| Crystal | Symmetry | Functional | Result |
|---|---|---|---|
| B2 TiPt | - | GAM | cell volume 32.25 Å³; number of atoms in the cell 2; volume per atom 16.13 Å³ |
| Cu$_{3}$In$_{4}$ | C2/m, No. 12 | GGA-PBEsol | conventional cell volume 269.4 Å³; number of atoms in the cell 14 |
| Mg2GeO4 | Imma | GGA-PBEsol | volume of the unit cell (Z = 4) 291.3 Å³ |
| BaZnCl$_{4}$ | Pnna, No. 52 | r2SCANh | unit cell volume 691.4 Å³; number of formula units Z 4; volume per atom 28.81 Å³ |